Crystal; Symmetry; Theory; Result
Cu2CoO4; P-1; r²SCAN; "volumetric mass density 5.76 g/cc; energy relative to competing phases 32 meV/atom; cohesive energy of the solid 4.31 eV atom⁻¹; total DOS at the Fermi energy 0.29 per eV per atom"
orthorhombic NaAlSe₂; Fdd2; r2SCAN, of the electrons alone, at long wavelengths; "optical anisotropy Δn 0.044; n 2.121"